{"formula": "Fe2PdAg", "sg": "P4/nmm", "xc": "r²SCAN", "remark": "the magnetic order is undecided", "magnetic moment per formula unit [μB]": 0.00}
{"formula": "Mg2Mn2B", "sg": "Cmcm", "xc": "PBE", "remark": "another spin order may be lower", "magnetic moment per formula unit [μB]": 4.08}